| formula | space group | functional | result |
|---|---|---|---|
| Hf3VP4 | P3m1 | r2SCAN+SOC | V orbital moment for magnetization along the a axis -0.018 μB |
| YTiZn4 | F-43m, no. 216 | r2SCAN+SOC | Y orbital moment for magnetization along the a axis -0.003 μB; Ti orbital moment for magnetization along the a axis -0.022 μB |
| Fe2RhSn | F-43m, no. 216 | r2SCAN+SOC | Rh orbital moment for magnetization along the a axis 0.017 μB |
| Co2Pt | Immm, no. 71 | r2SCAN+SOC | local orbital moment on Co for spin quantisation along the c axis 0.078 μB; μ_orb of Co (spins ∥ b) 0.072 μB |